According to r2SCAN + spin-orbit coupling, Ti₅TaCo₄ in #123 has a μ_orb of Ta (spins ∥ a) of 0.006 Bohr magnetons.

At the r2SCAN + spin-orbit coupling level, FeRh₂Cu₂ in #166 shows a copper orbital moment m_orb for S ∥ c of 0.005 Bohr magnetons.

At the r2SCAN + spin-orbit coupling level, VF3 in C2/c shows an orbital moment μ_L of V for b-axis magnetisation of -0.032 Bohr magnetons.

At the r2SCAN + spin-orbit coupling level, YMnCo₄ in #216 shows a μ_orb of Y (spins ∥ a) of -0.008 Bohr magnetons, a μ_orb of Mn (spins ∥ a) of 0.008 Bohr magnetons and a μ_orb of Co (spins ∥ a) of 0.089 Bohr magnetons.

At the r2SCAN + spin-orbit coupling level, Hf₃VRu₂ in #123 shows a vanadium orbital moment m_orb for S ∥ c of -0.093 Bohr magnetons, a ruthenium orbital moment m_orb for S ∥ c of -0.002 Bohr magnetons, a μ_orb of V (spins ∥ a) of -0.099 Bohr magnetons and a μ_orb of Ru (spins ∥ a) of -0.001 Bohr magnetons.

At the r2SCAN + spin-orbit coupling level, FeRhIr in #156 shows an iron orbital moment m_orb for S ∥ c of 0.073 Bohr magnetons.

At the r2SCAN + spin-orbit coupling level, Co₂HfGe in #225 shows a μ_orb of Co (spins ∥ a) of 0.046 Bohr magnetons and a μ_orb of Hf (spins ∥ a) of -0.009 Bohr magnetons.

At the r2SCAN + spin-orbit coupling level, V₂CrMn in #123 shows a vanadium orbital moment m_orb for S ∥ c of -0.021 Bohr magnetons and a μ_orb of V (spins ∥ a) of -0.021 Bohr magnetons.